DFT results

r²SCAN run on Ga₂In₃Mg₂ (P1̄, No. 2) finished: indium 5s density of states at the Fermi energy per eV per indium atom = 0.092, indium 5p density of states at the Fermi energy per eV per indium atom = 0.31, gallium 4s density of states at the Fermi energy per eV per gallium atom = 0.065, gallium 4p density of states at the Fermi energy per eV per gallium atom = 0.30
r²SCAN run on ZnF₃ (Pm3̄m, No. 221) finished: zinc 3d density of states at the Fermi energy per eV per zinc atom = 0.39, fluorine 2p density of states at the Fermi energy per eV per fluorine atom = 0.36